DFT results

Calculations on Y3Ir3Al (Cmcm) with r²SCAN yield a shortest Ir–Al bond length of 2.53 Å, a nearest-neighbour Ir–Ir distance of 2.67 Å and a shortest Y–Ir bond length of 2.93 Å.
Calculations on an oxygen interstitial in CdSO4·H2O (P2_1/c) with DD-RSH-CAM yield a charge-state transition level (1+/0) referenced to the VBM of 2.59 eV, a donor ionization energy (1+/0) of 5.73 eV, an acceptor ionization energy (0/1−) of 4.84 eV, a charge-state transition level (0/1−) under the CBM of 3.48 eV, a charge-state transition level (1−/2−) referenced to the VBM of 6.27 eV and a charge-state transition level (1−/2−) under the CBM of 2.05 eV.
Calculations on BaZn4Ge3 (P4/mmm) with r²SCAN yield a 5p-projected electron count per Ba site in the occupied bands of 6.0, an occupied Ba 5p band center relative to the Fermi level of -13.65 eV, a 3d-projected electron count per Zn site in the occupied bands of 10, an occupied Zn 3d band center relative to the Fermi level of -7.65 eV, a 4s-projected electron count per Ge site in the occupied bands of 1.7 and an occupied Ge 4s band center relative to the Fermi level of -8.78 eV.
Calculations on Y2TiPt3Si4 (P-4m2) with r²SCAN yield a 11 component of the elastic stiffness tensor in Voigt notation of 222 GPa, a 12 component of the elastic stiffness tensor in Voigt notation of 102 GPa, a 13 component of the elastic stiffness tensor in Voigt notation of 127 GPa, a 33 component of the elastic stiffness tensor in Voigt notation of 231 GPa, a 44 component of the elastic stiffness tensor in Voigt notation of 65.0 GPa and a 66 component of the elastic stiffness tensor in Voigt notation of 53.6 GPa.
Calculations on Sc6IrGa2 (Immm) with r²SCAN yield a ρλ along the worst axis of 102 ×10⁻¹⁶ Ω m² and a current spin polarization of -10 %.
With B3PW91, we obtain for SrCu3Si4O12 (Im-3) a highest spin moment of any atom of 0.713 μ_B.
With r²SCAN, we obtain for Ca2HfO4 (Pbca) (at 300 K) a phonon thermal conductivity of 5.1 W/m·K, a phonon thermal conductivity of the isotopically pure crystal of 5.2 W/m·K, a lattice thermal conductivity κL for 100 nm grains of 3.7 W/m·K, a lattice thermal diffusivity of 2.1 mm²/s, a constant-volume heat capacity of 2.44 MJ/(m³ K) and a heat-capacity-weighted relative anharmonic linewidth (% of phonon frequency) of 2.1.
With TM, we obtain for In2Ge2ScGaS6 (C2) (remark: doubtful: it includes the strain energy of another functional's geometry) a formation energy per atom of -0.66 eV atom⁻¹.
Calculations on C16H24CoN2O14S2 (P-1) with r²SCAN+rVV10 yield a 2p-projected electron count per N site in the occupied bands of 1.9, a mean energy of the filled nitrogen 2p states measured from the valence band edge of -8.99 eV, a 1s-projected electron count per H site in the occupied bands of 0.5, a mean energy of the filled hydrogen 1s states measured from the valence band edge of -7.39 eV, a 3d-projected electron count per Co site in the occupied bands of 7.2 and a mean energy of the filled cobalt 3d states measured from the valence band edge of -1.67 eV.
Calculations on La2Rh3CuSn4 (P-4m2) with r²SCAN yield a formation energy per atom of -0.72 eV atom⁻¹.
Calculations on AlTiV2O6 (R3) with r²SCAN+U yield a band-gap shift per unit pressure of -1.2 meV/GPa, a calculated volume deformation potential of the band gap aV of 0.27 eV, a calculated V(∂Eg^dir/∂V) of 0.22 eV, a slope of ln(magnetic moment) vs. ln(volume) of 0.23 and a bulk modulus −V(∂P/∂V) of 219 GPa.
Calculations on Li8AsCl5 (P-6m2) with r²SCAN+rVV10 yield a formation energy per atom of -1.69 eV atom⁻¹.
Calculations on Ru3WO8 (Immm) with GGA-PBEsol yield a softest optical mode frequency at q = 0 (negative if unstable) of -223.1 cm⁻¹.
Calculations on Ni5Al3 (Cmmm) with r²SCAN yield a CIE L* of 82, a CIELAB a* of -2, a yellowness (b*) of 13 and a chroma C* of 13.
Calculations on LuAl2N3 (Imm2) with r²SCAN yield a softest optical mode frequency at q = 0 (negative if unstable) of 162.8 cm⁻¹.
Calculations on CuCoSnS4 (Imma) (300 K) with r²SCAN yield a cubic-to-harmonic force ratio in percent at classical thermal displacements of 16, a four-phonon share of heat-carrying phonon scattering in per cent of 7 and a coherence contribution to lattice thermal conductivity in percent of 3.
With r²SCAN, we obtain for Y5Se2S5 (C2/m) an interband contribution to ε2 at 0.5 eV of 1.5, an interband contribution to ε2 at 0.75 eV of 4.4, an interband contribution to ε2 at 1 eV of 4.2, an interband contribution to ε2 at 1.25 eV of 3.2, an interband contribution to ε2 at 1.5 eV of 2.0 and an interband contribution to ε2 at 2 eV of 0.87.
Calculations on Y6C2Bi3 (I4/mmm) with r²SCAN+rVV10 yield a formation energy per atom of -0.81 eV atom⁻¹.
With r²SCAN, we obtain for V2MnCo3Ga2 (Pn-3m) a magnetization M of 0.25 μ_B/atom.
Calculations on BaCu6P4 (I4/mmm) with r²SCAN yield an electric field gradient Vzz at Ba of -4.67 ×10²¹ V/m², an asymmetry parameter η of the Ba EFG tensor of 0.00, an unsigned quadrupole coupling constant (QCC) of Ba of 26.6 MHz and a highest Ba NQR frequency of 13.3 MHz.
With r²SCAN, we obtain for Ge3Te4 (R-3m) a rigidity modulus of 7 GPa and a Young modulus of 19 GPa.
Calculations on EuRh3C (Pm-3m) with r²SCAN yield a rigidity modulus of 67.2 GPa, a Young modulus of 181 GPa, a Poisson's ratio of 0.34, a density of 10.7 g cm⁻³, a bulk modulus −V(∂P/∂V) of 192 GPa and a universal anisotropy index A^U of 0.06.
Calculations on Ta2V3W6 (C2/m) with r²SCAN yield an electric field gradient Vzz at Ta of -2.95 ×10²¹ V/m², an asymmetry parameter η of the Ta EFG tensor of 0.62, an unsigned quadrupole coupling constant (QCC) of Ta of 226 MHz and a highest Ta NQR frequency of 46.4 MHz.
Calculations on barium diazide (BaN6) (Fddd) with optPBE-vdW yield a softest optical mode frequency at q = 0 (negative if unstable) of 38.47 cm⁻¹.
With r²SCAN, we obtain for ScTaPt4 (C2/m) a CIE L* of 75, a CIELAB a* of -1, a yellowness (b*) of -1 and a chroma C* of 1.
Calculations on a neutral sulfur antisite on the selenium site (site 1 of 5) in Ta2W3S5Se5 (Cm) (30-atom simulation cell) with r²SCAN+D3(BJ) yield a mean outward relaxation of the nearest neighbours around the defect of -0.010 Å and a maximum change in position of a host atom of 0.048 Å.
With rev-vdW-DF2, we obtain for CdPb3S4 (Pm-3m) a formation energy per atom of -0.61 eV atom⁻¹.
Calculations on TlMgSbBr6 (P312) (at 2 GPa) with r²SCAN yield an electron band mass of 0.98 m₀.
With r²SCAN, we obtain for Ba2SmBiO6 (R-3) (remark: 4f levels left out) a distance to the convex hull of 0.0 meV atom⁻¹, a density of 7.39 g cm⁻³ and an energy of formation including the spin-orbit interaction of -2.584 eV atom⁻¹.
Calculations on NaMnAlF6 (P-31c) with r²SCAN+U yield an electric field gradient Vzz at Na of 0.71 ×10²¹ V/m², an asymmetry parameter η of the Na EFG tensor of 0.00, an unsigned quadrupole coupling constant (QCC) of Na of 1.77 MHz, a highest Na NQR frequency of 0.887 MHz, an electric field gradient Vzz at Mn of 1.28 ×10²¹ V/m² and an asymmetry parameter η of the Mn EFG tensor of 0.00.
With r²SCAN with HSE06 band edges, we obtain for hydrogen at an interstitial site in Li2ScIO6 (R3) a zero-phonon line energy E_ZPL for capture of a hole by the defect with charge -1 of 3.18 eV, a Franck–Condon shift for hole capture at charge -1 of 1.04 eV, a peak emission energy Eem for hole capture at charge -1 (if radiative) of 2.14 eV and a full width at half maximum of the emission band at 300 K for hole capture at charge -1 of 0.70 eV.
With HSE06 with spin–orbit coupling, we obtain for an InxGa1−xAs (x = 0.875)/In0.0625Al0.3125Ga0.625As0.125Sb0.875 heterostructure, coherently strained to (001)-oriented InP a conduction band discontinuity ΔEc (positive if higher in the second layer) of 1.11 eV, a valence band discontinuity ΔEv (positive if higher in the first layer) of -0.543 eV, a calculated energy gap of the first layer of 0.369 eV and a calculated energy gap of the second layer of 0.933 eV.